DFT results

compound; space group; method; hull distance [meV atom⁻¹]; ρ_calc [g cm⁻³]
orthorhombic FeInF5; Immm; r2SCAN+U; 88; 4.17